Simulation summary

r2SCAN meta-GGA gives Heusler Ru$_{2}$TiAl (Fm-3m, #225) a conventional cell volume of 221.8 Å³ and a number of atoms in the cell of 16. r²SCAN+D3(BJ)-ATM predicts that SnVS$_{4}$ (P-3m1, #164) has a conventional cell volume (Z = 1) of 123.4 Å³.